Calculated properties

LaFe2Ga3 in Cmcm / DFT-r2SCAN / electrons per atom (filled shells, La 5d): 2.2 / band centre from the Fermi level (filled shells, La 5d): -2.41 eV / electrons per atom (filled shells, La 4f): 0.2 / band centre from the Fermi level (filled shells, La 4f): -1.61 eV / electrons per atom (filled shells, Fe 3d): 6.7 / band centre from the Fermi level (filled shells, Fe 3d): -2.52 eV
Sr2Cu4ZnGe3 in P-4m2 / DFT-r2SCAN / electrons per atom (filled shells, Cu 3d): 9.7 / band centre from the Fermi level (filled shells, Cu 3d): -3.27 eV / electrons per atom (filled shells, Zn 3d): 10 / band centre from the Fermi level (filled shells, Zn 3d): -7.57 eV / electrons per atom (filled shells, Ge 4s): 1.6 / band centre from the Fermi level (filled shells, Ge 4s): -8.58 eV
Ti2W in I4/mmm / DFT-r2SCAN / electrons per atom (filled shells, Ti 3d): 2.9 / band centre from the Fermi level (filled shells, Ti 3d): -1.40 eV / electrons per atom (filled shells, W 5d): 5.2 / band centre from the Fermi level (filled shells, W 5d): -1.78 eV
WCoP in P-62m / DFT-r2SCAN / electrons per atom (filled shells, W 5d): 5.3 / band centre from the Fermi level (filled shells, W 5d): -3.38 eV / electrons per atom (filled shells, Co 3d): 7.9 / band centre from the Fermi level (filled shells, Co 3d): -2.30 eV / electrons per atom (filled shells, P 3p): 3.5 / band centre from the Fermi level (filled shells, P 3p): -6.08 eV